Calculated properties

BaTi₃N₄ (space group P4/nmm) by r²SCAN → cell volume per atom 13.0 A^3/atom